Simulation summary

Within r2SCAN meta-GGA, Au2Ca4Ge (R-3m, #166) is found to have a Ca 3d partial density of states at the Fermi level per eV per Ca atom of 0.25, an Au 5d partial density of states at the Fermi level per eV per Au atom of 0.032, a Ge 4s partial density of states at the Fermi level per eV per Ge atom of 0.029 and a Ge 4p partial density of states at the Fermi level per eV per Ge atom of 0.22.
PdIrZr2 (P21/m, #11) was studied in r2SCAN meta-GGA, where its Zr 4d partial density of states at the Fermi level per eV per Zr atom equals 0.95, its Ir 5d partial density of states at the Fermi level per eV per Ir atom equals 0.24 and its Pd 4d partial density of states at the Fermi level per eV per Pd atom equals 0.14.
FeZrHf (C2/m, #12) was studied in r2SCAN meta-GGA, where its Hf 5d partial density of states at the Fermi level per eV per Hf atom equals 0.75, its Zr 4d partial density of states at the Fermi level per eV per Zr atom equals 0.71 and its Fe 3d partial density of states at the Fermi level per eV per Fe atom equals 0.52.
Within r2SCAN meta-GGA, TiHf4Sc3N8 (R-3m, #166) is found to have a Sc 3d partial density of states at the Fermi level per eV per Sc atom of 0.29, a Hf 5d partial density of states at the Fermi level per eV per Hf atom of 0.32, a Ti 3d partial density of states at the Fermi level per eV per Ti atom of 1.28 and a N 2p partial density of states at the Fermi level per eV per N atom of 0.080.
Within r²SCAN+rVV10, NbRhTe5 (Cmcm) is found to have a Rh 4d partial density of states at the Fermi level per eV per Rh atom of 0.35, a Nb 4d partial density of states at the Fermi level per eV per Nb atom of 0.40, a Te 5s partial density of states at the Fermi level per eV per Te atom of 0.010 and a Te 5p partial density of states at the Fermi level per eV per Te atom of 0.37.
Within r2SCAN meta-GGA, CoGaSn2Te (P4/mmm) is found to have a Co 3d partial density of states at the Fermi level per eV per Co atom of 0.22, a Ga 4s partial density of states at the Fermi level per eV per Ga atom of 0.009, a Ga 4p partial density of states at the Fermi level per eV per Ga atom of 0.092, a Sn 5s partial density of states at the Fermi level per eV per Sn atom of 0.022, a Sn 5p partial density of states at the Fermi level per eV per Sn atom of 0.068 and a Te 5s partial density of states at the Fermi level per eV per Te atom of 0.00.
Within r²SCAN+rVV10, Bi2Y2Ca (P4/mbm, #127) is found to have a Ca 3d partial density of states at the Fermi level per eV per Ca atom of 0.24, an Y 4d partial density of states at the Fermi level per eV per Y atom of 0.43, a Bi 6s partial density of states at the Fermi level per eV per Bi atom of 0.002 and a Bi 6p partial density of states at the Fermi level per eV per Bi atom of 0.036.
Co5NbTi4 (P4/mmm, #123) was studied in r2SCAN meta-GGA, where its Ti 3d partial density of states at the Fermi level per eV per Ti atom equals 0.76, its Nb 4d partial density of states at the Fermi level per eV per Nb atom equals 0.83 and its Co 3d partial density of states at the Fermi level per eV per Co atom equals 0.22.
Bi4La3Ca (Pm-3m, #221) was studied in r²SCAN+rVV10, where its Ca 3d partial density of states at the Fermi level per eV per Ca atom equals 0.26, its La 5d partial density of states at the Fermi level per eV per La atom equals 0.25, its La 4f partial density of states at the Fermi level per eV per La atom equals 0.10, its Bi 6s partial density of states at the Fermi level per eV per Bi atom equals 0.002 and its Bi 6p partial density of states at the Fermi level per eV per Bi atom equals 0.79.
Au4CaSr (P6/mmm, #191) was studied in r2SCAN meta-GGA, where its Sr 4d partial density of states at the Fermi level per eV per Sr atom equals 0.32, its Ca 3d partial density of states at the Fermi level per eV per Ca atom equals 0.22 and its Au 5d partial density of states at the Fermi level per eV per Au atom equals 0.043.
FeW3V4 (P4/mmm, #123) was studied in r2SCAN meta-GGA, where its V 3d partial density of states at the Fermi level per eV per V atom equals 0.47, its W 5d partial density of states at the Fermi level per eV per W atom equals 0.34 and its Fe 3d partial density of states at the Fermi level per eV per Fe atom equals 0.29.
In3PdBa (I4mm, #107) was studied in r2SCAN meta-GGA, where its Ba 5d partial density of states at the Fermi level per eV per Ba atom equals 0.56, its Pd 4d partial density of states at the Fermi level per eV per Pd atom equals 0.23, its In 5s partial density of states at the Fermi level per eV per In atom equals 0.063 and its In 5p partial density of states at the Fermi level per eV per In atom equals 0.44.